| Formula | Space group | Functional | Remark | Result |
|---|---|---|---|---|
| LiGe6 | Cmcm, #63 | HSE06 hybrid DFT | - | volume of the unit cell (Z = 4) 612.4 Å³; volume per atom 21.87 Å³ |
| Co3CuAl2 | P3m1, #156 | r2SCAN meta-GGA | doubtful | volume of the unit cell 72.68 Å³; number of formula units Z 1 |
| W2MoSi6 | C222, #21 | r2SCAN meta-GGA | - | volume of the unit cell 239.9 Å³; number of atoms in the cell 18; volume per atom 13.33 Å³ |
| AgSbSn | I4mm | DFT-LDA | - | volume of the unit cell (Z = 2) 136.4 Å³ |
| LiBa3Sc2GaAs2O5 | I-4m2 | r2SCANh | - | volume of the unit cell (28 atoms) 498.1 Å³ |
| Cu2PSe3 | Imm2 | r2SCAN meta-GGA | - | volume of the unit cell 246.6 Å³; number of formula units Z 2 |
| AuAlTeSe | P4mm, #99 | DFT (PBEsol) | - | volume of the unit cell (Z = 2) 173.4 Å³; volume per atom 21.67 Å³ |
| OsGaO4 | P21/c, #14 | DFT (PBEsol) | - | volume of the unit cell (12 atoms) 125.2 Å³ |
| ordered Hf0.5Zr0.5S2 | C2/c, #15 | rVV10 | - | volume of the unit cell (24 atoms) 549.4 Å³; volume per atom 22.89 Å³ |
| fluorite CaF2 | - | DFT-LDA | - | volume of the unit cell (12 atoms) 150.4 Å³; volume per atom 12.53 Å³ |
| CaMn3(P2O7)2 | P21/c, #14 | r2SCAN+U | - | volume of the unit cell 522.7 Å³; number of atoms in the cell 44 |
| KCuSc2S4 | R3m | HSE06 hybrid DFT | - | volume of the unit cell (hexagonal axes, Z = 3) 496.1 Å³ |